Simulation summary

Calculations on body-centered cubic Ta(111) on cubic HfO2(111) with r²SCAN+rVV10 with HSE06 band edges (remark: this method failed a lab check: a barrier's change between two metals on one substrate) yield an E_c − E_F at the interface of 1.78 eV and an E_F − E_v at the interface of 3.65 eV. With r²SCAN+rVV10 with HSE06 band edges, we obtain for body-centered cubic Mo(100) on tetragonal MnF2(100) (remark: this method failed a lab check: a barrier's change between two metals on one substrate) an E_c − E_F at the interface of 2.70 eV and an E_F − E_v at the interface of 2.11 eV. With r²SCAN+rVV10 with HSE06 band edges, we obtain for Pd(001) on a La2SiO5(−101) substrate an E_c − E_F at the interface of 3.33 eV. Calculations on cubic RuAl(110) on SiO2(100) [P4_12_12] with r²SCAN+rVV10 with HSE06 band edges (remark: this method failed a lab check: a barrier's change between two metals on one substrate) yield an E_c − E_F at the interface of 3.39 eV and an E_F − E_v at the interface of 4.16 eV. With r²SCAN with HSE06 band edges, we obtain for a ScIn3/ZnO(10-10) Schottky contact (remark: this method failed its lab check) an E_c − E_F at the interface of -0.18 eV and an E_F − E_v at the interface of 2.67 eV. Calculations on Rh(111) on Al2O3(01−12) (corundum structure) with r²SCAN+rVV10 with HSE06 band edges yield an E_c − E_F at the interface of 4.36 eV. Calculations on α-Tl(0001) on cubic TiCoSb(100) with r²SCAN+rVV10 with HSE06 band edges (remark: this method failed a lab check: a barrier's change between two metals on one substrate) yield an E_c − E_F at the interface of 0.575 eV and an E_F − E_v at the interface of 0.825 eV. With r²SCAN+rVV10 with HSE06 band edges, we obtain for hexagonal Ti2AlC(0001) on tetragonal Zn3P2(101) (remark: this method failed a lab check: a barrier's change between two metals on one substrate) an E_c − E_F at the interface of 0.51 eV and an E_F − E_v at the interface of 0.66 eV. With r²SCAN+rVV10 with HSE06 band edges, we obtain for face-centered cubic Al(111) on trigonal SrSb2O6(10-11) (remark: this method failed a lab check: a barrier's change between two metals on one substrate) an E_c − E_F at the interface of 0.454 eV and an E_F − E_v at the interface of 4.40 eV. With r²SCAN+rVV10 with HSE06 band edges, we obtain for monolayer MoSi2N4 on Nb2CS2 (remark: this method failed a lab check: a barrier's change between two contacts, against spectra) an E_c − E_F at the interface of 1.92 eV and an E_F − E_v at the interface of 0.461 eV. Calculations on Fm-3m TiC(100) on P63mc CuI(10-10) with r²SCAN+rVV10 with HSE06 band edges (remark: this method failed a lab check: a barrier's change between two metals on one substrate) yield an E_c − E_F at the interface of 2.05 eV and an E_F − E_v at the interface of 0.55 eV. With r²SCAN with hybrid band edges, we obtain for the a-Ti2Y2O7/monolayer MoS2 heterojunction (remark: a learned potential made the glass; this method failed its lab check) a conduction band discontinuity ΔE_c (positive if higher in Ti2Y2O7) of 2.047 eV and a valence band discontinuity ΔE_v (positive if higher in MoS2) of 1.086 eV. With r2SCAN, we obtain for Au(001)/GaAs(001) interface with C on the As site (1.56×10¹⁴ per cm²) (remark: an idealized interface; this method failed its lab check on Si and Ge) an n-type Schottky barrier Φ_Bn of 0.72 eV and a valence-band Schottky barrier of 0.24 eV. With HSE06, we obtain for W_Ti at the C49-TiSi2(010)/Si0.5Ge0.5(001) interface (1.62×10¹⁴ per cm²) (remark: an idealized interface; the same calculation in r2SCAN failed its lab check) an n-type Schottky barrier Φ_Bn of 0.47 eV and a valence-band Schottky barrier of 0.46 eV. With r²SCAN with HSE06 band edges, we obtain for a TiSi2/Si(111) Schottky contact, with Er segregation (remark: this method failed its lab check; 4f levels left out) an E_c − E_F at the interface of 0.34 eV and an E_F − E_v at the interface of 0.78 eV. With r²SCAN+rVV10 with HSE06 band edges, we obtain for C49 ZrSi2(021) on monoclinic Bi2Se3O10(100) (remark: this method failed a lab check: a barrier's change between two metals on one substrate) an E_c − E_F at the interface of 1.10 eV and an E_F − E_v at the interface of 3.59 eV.